First-principles data

At the r2SCAN level, NaTiF5 [C2/c, No. 15] shows a volume of the conventional unit cell of 404.9 Å³, a number of atoms in the cell of 28 and a volume per atom of 14.46 Å³. At the r2SCAN level, In2O(PO4) [P-1] shows a unit cell volume of 200.6 Å³, a number of atoms in the cell of 16 and a volume per atom of 12.54 Å³. At the r2SCAN level, Ni2Cu3Be4Ga [P4/mmm, No. 123] shows a cell volume V of 99.40 Å³ and a number of atoms in the cell of 10. According to PBEsol, Y2PCl3 [P4/mmm, No. 123] has a unit cell volume (6 atoms) of 156.6 Å³. At the PET-MAD-S 1.6 (machine-learned potential) level, Pb5HgSe6 [C2/m, No. 12] shows a unit-cell volume of 688.5 Å³ and a number of atoms in the cell of 24. According to r2SCAN, CuAu-type NbIr has a cell volume (Z = 1) of 31.68 Å³. According to SOGGA, Na5PS [P4/mmm, No. 123] has a unit cell volume of 151.7 Å³ and a number of atoms in the cell of 7. At the r2SCAN+rVV10 level, C28H34N4O2 [P-1] shows a volume of the conventional unit cell (68 atoms) of 558.3 Å³.